[DFT-r2SCAN] Ti₄As₃ (space group No. 220): superconducting transition temperature for μ* = 0.10 = 9.8 K, superconducting transition temperature for μ* = 0.16 = 5.6 K
[DFT-r2SCAN] LaNiZn (space group P-62m): superconducting transition temperature for μ* = 0.10 = 6.7 K, superconducting transition temperature for μ* = 0.16 = 4.3 K
[PBEsol + spin-orbit coupling] LuV₆Sn₆ (space group No. 191): superconducting transition temperature for μ* = 0.10 = 0.00 K, superconducting transition temperature for μ* = 0.16 = 0.00 K